Computed values

Formula  Symmetry  Functional  V/N [Å^3/atom]
Cu3Ag6F14  P3, No. 143  r2SCAN  13.8
AlMnV2  P42/mmc, No. 131  PBEsol  12.4